GGA-PBEsol predicts that V2WO8 [Cmm2] (under biaxial strain of +0.5% in the (001) plane) has a calculated smallest direct gap of 1.332 eV.